VMn$_{2}$Ge (P4/mmm)
functional: SevenNet-0 (machine-learned potential)
remark: doubtful: it relaxed to a cell whose proportions differ from the given one's by over 8%
cell volume V: 49.52 Å³
number of atoms in the cell: 4
volume per atom: 12.38 Å³